Computed values

rhombohedral TaTlF₆ in R3̄, No. 148 by r2SCAN, averaged at 300 K → mean hole mass 1.87 mₑ
orthorhombic VNiO₄ in Cmcm, No. 63 by PBE+U → volume 12.2 Å³ per atom
tetragonal Ga₃CuPr in I4mm, No. 107 by r²SCAN → density 7.39 g/cm³, energy above competing phases -37 meV/atom, states at Fermi level 0.29 per eV per atom
Li2TaNbO6 in R3, neutral Li-on-Ta antisite, 40-atom cell, from the pure elements by GGA-PBEsol → formation energy 13.12 eV